Simulation summary

When rhombohedral ScAu3Al7 [R-3c] is calculated with r2SCAN meta-GGA, the average Bader charge of Sc is 1.60 e, the average Bader charge of Au is -3.84 e and the average Bader charge of Al is 1.42 e.
When tetragonal Sr2Au4ZnIn3 [P-4m2] is calculated with r2SCAN meta-GGA, the average Bader charge of Sr is 1.46 e, the average Bader charge of Au is -1.08 e, the average Bader charge of Zn is 0.26 e and the average Bader charge of In is 0.38 e.
We ran r2SCAN meta-GGA on BaSr5In6 [Cmmm] and found that its average Bader charge of Ba is 1.09 e, its average Bader charge of Sr is 1.28 e and its average Bader charge of In is -1.25 e.
When trigonal Ba3YTi2O9 [P-3m1] is calculated with r2SCAN meta-GGA, the average Bader charge of Ba is 1.58 e, the average Bader charge of Y is 2.19 e, the average Bader charge of Ti is 2.33 e and the average Bader charge of O is -1.29 e.
When hexagonal Ni2NbSb [P63/mmc] is calculated with r2SCAN meta-GGA, the average Bader charge of Ni is -0.53 e, the average Bader charge of Nb is 1.23 e and the average Bader charge of Sb is -0.17 e.
We ran r2SCAN+rVV10 on C24H30N2O6 [P1] and found that its average Bader charge of C is 0.30 e, its average Bader charge of H is 0.08 e, its average Bader charge of O is -1.20 e and its average Bader charge of N is -1.28 e.
When tetragonal MnSn2 [I4/mcm] is calculated with r2SCAN meta-GGA, the average Bader charge of Mn is 0.36 e and the average Bader charge of Sn is -0.18 e.
When cubic Cu2O3 [Ia-3] is calculated with r2SCAN meta-GGA, the average Bader charge of Cu is 1.38 e and the average Bader charge of O is -0.92 e.
We ran r2SCAN meta-GGA on Ca2Au7Ge [P-4m2] and found that its average Bader charge of Ca is 1.49 e, its average Bader charge of Au is -0.47 e and its average Bader charge of Ge is 0.34 e.
We ran r2SCAN+rVV10 on C19H18N2 [P-1] and found that its average Bader charge of C is 0.10 e, its average Bader charge of H is 0.04 e and its average Bader charge of N is -1.29 e.
We ran r2SCAN+rVV10 on monoclinic PbTiO3 [P21/m] and found that its average Bader charge of Pb is 1.37 e, its average Bader charge of Ti is 2.29 e and its average Bader charge of O is -1.22 e.
When MgIn2Te4 [I-42m] is calculated with r2SCAN+rVV10, the average Bader charge of Mg is 1.59 e, the average Bader charge of In is 0.82 e and the average Bader charge of Te is -0.81 e.
When cubic FeCoNiAl [F-43m] is calculated with r2SCAN meta-GGA, the average Bader charge of Fe is 0.31 e, the average Bader charge of Co is -0.98 e, the average Bader charge of Ni is -1.17 e and the average Bader charge of Al is 1.83 e.
When monoclinic Na3MnCr2Se6 [C2/m] is calculated with r2SCAN meta-GGA, the average Bader charge of Na is 0.85 e, the average Bader charge of Mn is 1.22 e, the average Bader charge of Cr is 1.29 e and the average Bader charge of Se is -1.06 e.
When rhombohedral TiMo7 [R-3m] is calculated with r2SCAN meta-GGA, the average Bader charge of Ti is 1.16 e and the average Bader charge of Mo is -0.17 e.
When tetragonal Rh5Pt4Ga4 [I4/m] is calculated with r2SCAN meta-GGA, the average Bader charge of Rh is -0.24 e, the average Bader charge of Pt is -0.50 e and the average Bader charge of Ga is 0.81 e.
When Ag3Cr2O8 [Cmce] is calculated with r2SCAN meta-GGA, the average Bader charge of Ag is 0.95 e, the average Bader charge of Cr is 2.17 e and the average Bader charge of O is -0.90 e.
We ran r2SCAN meta-GGA on dolerophanite (Cu2O(SO4)) and found that its average Bader charge of Cu is 1.27 e, its average Bader charge of S is 4.07 e and its average Bader charge of O is -1.32 e.
When orthorhombic MgPd2In [Cmcm] is calculated with r2SCAN meta-GGA, the average Bader charge of Mg is 1.60 e, the average Bader charge of Pd is -1.03 e and the average Bader charge of In is 0.47 e.
When CsCl-type TiTc is calculated with r2SCAN meta-GGA, the average Bader charge of Ti is 1.28 e and the average Bader charge of Tc is -1.28 e.
When monoclinic CrCoRu [P21/m] is calculated with r2SCAN meta-GGA, the average Bader charge of Cr is 0.73 e, the average Bader charge of Co is -0.13 e and the average Bader charge of Ru is -0.60 e.
When monoclinic AgGaTe3 [C2/c] is calculated with r2SCAN+rVV10, the average Bader charge of Ag is 0.15 e, the average Bader charge of Ga is 0.66 e and the average Bader charge of Te is -0.27 e.
When monoclinic PtIBr3 [Cc] is calculated with r2SCAN+rVV10, the average Bader charge of Pt is 0.52 e, the average Bader charge of I is 0.00 e and the average Bader charge of Br is -0.17 e.
When cubic La3MgO [Pm-3m] is calculated with r2SCAN+rVV10, the average Bader charge of La is 0.71 e, the average Bader charge of Mg is -0.64 e and the average Bader charge of O is -1.48 e.
We ran r2SCAN+rVV10 on Ag5MgCl12 [C2/m] and found that its average Bader charge of Ag is 0.84 e, its average Bader charge of Mg is 1.74 e and its average Bader charge of Cl is -0.50 e.
When monoclinic C2H5ClN6PbS [P21/c] is calculated with r2SCAN+rVV10, the average Bader charge of Pb is 1.29 e, the average Bader charge of C is 1.20 e, the average Bader charge of N is -0.83 e, the average Bader charge of H is 0.44 e, the average Bader charge of S is -0.14 e and the average Bader charge of Cl is -0.75 e.
We ran r2SCAN meta-GGA on triclinic CaWON2 [P1] and found that its average Bader charge of Ca is 1.58 e, its average Bader charge of W is 2.70 e, its average Bader charge of O is -1.32 e and its average Bader charge of N is -1.48 e.
We ran r2SCAN+rVV10 on K3Y2USe6 [C2/m] and found that its average Bader charge of K is 0.80 e, its average Bader charge of Y is 1.97 e, its average Bader charge of U is 1.85 e and its average Bader charge of Se is -1.36 e.
When monoclinic LaCoAl11 [C2/m] is calculated with r2SCAN meta-GGA, the average Bader charge of La is 1.26 e, the average Bader charge of Co is -2.53 e and the average Bader charge of Al is 0.12 e.
We ran r2SCAN meta-GGA on monoclinic Ca3Pd3Sn8 [C2/m] and found that its average Bader charge of Ca is 1.38 e, its average Bader charge of Pd is -0.86 e and its average Bader charge of Sn is -0.19 e.
We ran r2SCAN meta-GGA on tetragonal Sc2SiO5 [I41/amd] and found that its average Bader charge of Sc is 2.14 e, its average Bader charge of Si is 3.32 e and its average Bader charge of O is -1.52 e.
We ran r2SCAN meta-GGA on tetragonal MgPt7Si2 [I4/mmm] and found that its average Bader charge of Mg is 1.67 e, its average Bader charge of Pt is -0.72 e and its average Bader charge of Si is 1.67 e.